First-principles data

trigonal Tl₃BaMn₂F₉ [P3̄m1]
functional: r2SCAN+U
electrons per atom (filled shells, Mn 3d): 5.1
band centre from the valence band top (filled shells, Mn 3d): -1.57 eV
electrons per atom (filled shells, F 2p): 5.7
band centre from the valence band top (filled shells, F 2p): -3.84 eV

Cs3RbMg2Cl8 [P-3m1]
functional: r2SCAN+rVV10
electrons per atom (filled shells, Cs 5p): 6.0
band centre from the valence band top (filled shells, Cs 5p): -6.03 eV
electrons per atom (filled shells, Rb 4p): 6.0
band centre from the valence band top (filled shells, Rb 4p): -8.25 eV
electrons per atom (filled shells, Cl 3p): 5.8
band centre from the valence band top (filled shells, Cl 3p): -0.80 eV

Mo6IrCu [P4/mmm]
functional: DFT-PBEsol
density of states within about 0.2 eV of the Fermi level: 0.771 states/eV per atom
shear modulus (Hill average): 96.19 GPa
Young's modulus (Hill average): 258.3 GPa
elastic constant C11: 335.4 GPa
elastic constant C12: 243.3 GPa
elastic constant C13: 242.6 GPa

triclinic Ti₂NiAs [P1̄], lead substitutional on arsenic, 1 in every 8 substituted
functional: DFT (LDA)
remark: doubtful: it includes the strain energy of another functional's geometry
substitution energy: 3.04 eV

triclinic SiO₂ [P1]
functional: DFT-r2SCAN
distance to the next valence band: 0.01 eV

tetragonal SrZrAg₂ [P4/mmm]
functional: PET-OMat-S (machine-learned potential)
elastic constant C44: 21.50 GPa
Poisson's ratio (Hill average): 0.322

Tc3Pd [P63/mmc]
functional: DFT-r2SCAN
colour CIELAB (L*): 86
colour CIELAB (a*): 0.00
colour CIELAB (b*): -1
colour CIELAB (C*): 1

MgSnSb2 [I-42d], at 600 K
functional: r2SCAN+rVV10
cubic forces at classical thermal displacements percent of harmonic: 28
four phonon percent of heat carrying phonons scattering: 30
tunnelling percent of conductivity: 3

tetragonal La₄Si₂Sb [I4̄2d]
functional: DFT-r2SCAN
electrons per atom (filled shells, Sb 5s): 1.5
band centre from the Fermi level (filled shells, Sb 5s): -9.31 eV
electrons per atom (filled shells, Sb 5p): 3.6
band centre from the Fermi level (filled shells, Sb 5p): -2.57 eV

Ni8AlGe2 [Immm]
functional: DFT-r2SCAN
field gradient Vzz (Al): 0.38 ×10²¹ V/m²
field gradient's asymmetry (Al): 0.70
quadrupole coupling size (Al): 1.36 MHz
highest NQR line (Al): 0.377 MHz
field gradient Vzz (Ge): 1.97 ×10²¹ V/m²
field gradient's asymmetry (Ge): 0.88

orthorhombic KTl₂ZnF₅ [Immm]
functional: DFT-r2SCAN
volume: 17.6 Å³/atom

K2La2Ti3O10 [I4/mmm]
functional: DFT-HSE06
theoretical band gap: 3.58 eV
lab value: band gap = 3.5 eV